- trigonal Lu2ZrO2I4 [No. 156]: optB86b-vdW formation energy -2.11 eV/atom
- tetragonal NaIrSn4 [No. 140]: r2SCAN density 7.75 g/cm³, energy above competing phases 64 meV/atom, cohesive energy 3.72 eV/atom, states at Fermi level 0.22 per eV per atom
- BaNiSn2Sb [I4mm]: phonons alone in r2SCAN, at 300 K mean free path of electrons at 300 K in r2SCAN 14.0 nm
- tetragonal Sr2LaTaO6 [No. 87]: r2SCAN calculated band gap 4.18 eV
- tetragonal Rb5H4Cl [No. 139], (001) surface, thickness t = 12.4 Å: PBE surface electron affinity 0.84 eV
- orthorhombic ZrTa2Tc2Os [No. 65]: r2SCAN density 14.12 g/cm³, energy above competing phases 26 meV/atom, cohesive energy 7.61 eV/atom, states at Fermi level 0.21 per eV per atom
- trigonal WMoSeSTe2 [No. 156], +1.6% axial strain in the [11-20] direction: HSE06 calculated band gap 0.92 eV
- SnSiO4 [Cmmm]: LDA (remark: doubtful: it includes the strain energy of another functional's geometry) formation energy -2.43 eV/atom
- rhombohedral Li3BiBr6 [No. 146]: r2SCAN static dielectric constant 16.1
- PtRhCu2 [I-4m2]: PBEsol formation energy 0.01 eV/atom
- orthorhombic RuB2, (100) surface, thickness t = 4.3 Å: r2SCAN mean distance to the nearest neighbour 1.862 Å, distance between the film's outermost nuclei 2.689 Å, shortest distance between two atoms 1.709 Å
- ordered chalcopyrite ZnSnP2: LDA volume 22.0 Å³/atom
- hexagonal NbMoSiC [No. 187]: r2SCAN elastic constant C33 333.0 GPa, elastic constant C44 198.8 GPa, Poisson's ratio (Hill average) 0.288, longitudinal speed of sound in a polycrystal 7.339 km/s, transverse speed of sound in a polycrystal 4.005 km/s, elastic Debye temperature 560.9 K
- orthorhombic Cs2LiF3 [No. 63]: r2SCAN0 calculated least direct gap 8.79 eV, density 4.31 g/cm³, energy above competing phases 22 meV/atom
- orthorhombic Ba2AgGe [No. 59]: PBE volume 35.4 Å³/atom
- rhombohedral ScF3 [No. 167]: PBE static dielectric constant 8.4
- trigonal Rb2LiCoBr6 [No. 164]: HSE06 calculated least direct gap 2.74 eV
- cubic Tl2HfBr6 [No. 225]: r2SCAN+rVV10 density 6.28 g/cm³, energy above competing phases 11 meV/atom, cohesive energy 3.60 eV/atom
- orthorhombic Th2Se4SCl [No. 25]: r2SCAN+rVV10 share of sunlight that a flat surface absorbs 61 %, plasmonic quality −ε1/ε2 at 633 nm 0.00, reflectance at 633 nm 39 %
- monoclinic W2TiVS5Te3 [No. 8]: r2SCAN+rVV10 (remark: doubtful: it includes the strain energy of another functional's geometry) formation energy -0.75 eV/atom
- YPtSn [P-62m]: r2SCAN density 10.29 g/cm³, energy above competing phases -155 meV/atom, cohesive energy 5.52 eV/atom, states at Fermi level 0.29 per eV per atom
- cubic BaSr2Ca [No. 225]: r2SCAN density 2.72 g/cm³, states at Fermi level 0.88 per eV per atom
- hexagonal NbB2, -0.5% axial strain in the [0001] direction: WC volume 9.1 Å³/atom
- monoclinic NaVO2(OH)2 [No. 7]: r2SCAN density 2.88 g/cm³, energy above competing phases 80 meV/atom, cohesive energy 4.60 eV/atom
- trigonal SrGaSiH [No. 156]: PET-OMAD-S (machine-learned potential) (remark: without LO-TO splitting) highest zone-center phonon frequency 1082 cm-1
- monoclinic H2B2P2O7 [No. 15]: r2SCAN net magnetic moment 0.00 μB/atom
- tetragonal LaRu2Si2 [No. 139]: PBEsol density of states within about 0.2 eV of the Fermi level 0.436 states/eV per atom, Drude plasma energy (mean over directions) 4.315 eV, Drude plasma energy (in the basal plane) 3.433 eV, Drude plasma energy (along c) 5.684 eV, resistivity times mean free path, ρλ (mean over directions) 15.33 10⁻¹⁶ Ω m², resistivity times mean free path, ρλ (in the basal plane) 23.47 10⁻¹⁶ Ω m²
- ThMg2 [I4/mmm]: r2SCAN formation energy 0.02 eV/atom; vs expt.: ThMg2 (phase not stated): formation enthalpy = -7.5 kcal/mol (298 K)
- hexagonal CrN2 [No. 194]: PBE shear modulus 234.1 GPa, Young's modulus 564 GPa
- trigonal GaBNP [No. 156], (0001)-plane biaxial strain: +3.6%: PBEsol strain normal to the (0001) plane -0.770 %
- orthorhombic Ac2BeO4 [No. 62]: r2SCAN formation energy -3.42 eV/atom
- trigonal K3Nb3O6(BO3)2 [No. 157]: HSE06 calculated band gap 3.91 eV